Q: What does r2SCAN+rVV10 give for GaAl4Sb5 in Imm2?
A: The unit cell volume is 580.6 Å³, the number of formula units Z is 2 and the volume per atom is 29.03 Å³.

Q: What does PET-MAD-S 1.6 (machine-learned potential) give for Cs2PtC2 in P-3m1?
A: The unit cell volume (Z = 1) is 144.9 Å³.

Q: What does PET-OMAD-S+D3(BJ) (machine-learned potential) give for SnSi4C5 in P3m1?
A: The unit cell volume is 112.0 Å³ and the number of formula units Z is 1.

Task: estimate the DFT (r2SCAN) result for CdInSbS in R3m.
Answer: unit cell volume (hexagonal axes, Z = 3) 365.5 Å³

Task: estimate the DFT (r2SCAN) result for Sr2Pd3 in Cmce.
Answer: unit cell volume (Z = 4) 467.8 Å³ and volume per atom 23.39 Å³

Task: estimate the DFT-PBE result for CdO in Fm-3m.
Answer: unit cell volume (8 atoms) 109.2 Å³

Task: estimate the PET-MAD-S 1.6 (machine-learned potential) result for ZrTiC2 in P4/mmm.
Answer: unit cell volume 47.21 Å³ and number of atoms in the cell 4

Q: What does EAM (force field) give for TiAl in P-6m2?
A: The unit cell volume is 33.16 Å³, the number of formula units Z is 1 and the volume per atom is 16.58 Å³.